formula  space group  method  unit cell volume [Å³]  number of atoms in the cell
Ca2ZrTiO6  I4/m  PBE+U  249.2  20